[HISS] Hf2PdAg3 in P4mm, Au substituting for Pd, 1 in 4: DOS within ~0.4 eV of EF = 0.264 states/eV per atom